| compound | symmetry | case | theory | remark | result |
|---|---|---|---|---|---|
| Mg2PdPt9 | P4/mmm | - | PET-OMat-S (machine-learned potential) | without LO-TO splitting | highest zone-center phonon frequency 280 cm-1 |
| CdAlAsSe | R3m | holes | r2SCAN + SOC | - | Seebeck coefficient at 300 K (doping 1e+18 per cm³) 413 μV/K; Seebeck coefficient at 300 K (doping 1e+19 per cm³) 233 μV/K; Seebeck coefficient at 300 K (doping 1e+20 per cm³) 119 μV/K; Seebeck coefficient at 300 K (doping 1e+21 per cm³) 46 μV/K |
| Co5Zn | C2/m | - | DFT (r2SCAN) | - | elastic constant (C11) 246 GPa; elastic constant (C12) 167 GPa; elastic constant (C13) 156 GPa; elastic constant (C22) 331 GPa; elastic constant (C23) 81.4 GPa; elastic constant (C33) 315 GPa |
| CoGaMnPd | F-43m | - | DFT (r2SCAN) | - | reflectance (450 nm) 41 %; reflectance (550 nm) 54 %; reflectance (633 nm) 51 %; reflectance (650 nm) 49 % |
| C3HfZr2 | C2/m | - | DFT (r2SCAN) | - | elastic constant (C46) 8.3 GPa |
| AgCdKSSe | P-1 | - | DFT (r2SCAN) | doubtful: the cell and its end members may not have kept one structure | energy of mixing from KAgCdSe2 and KAgCdS2 in the P2/c structure -0.24 meV/atom |
| ScTa3N4 | Pm-3m | - | DFT (r2SCAN) | - | density 12.54 g/cm³; energy above competing phases 284 meV/atom; cohesive energy 7.21 eV/atom; states at Fermi level 0.38 per eV per atom |
| AuNb3Ta2 | P4/mmm | - | DFT (r2SCAN) | - | bulk modulus 191 GPa |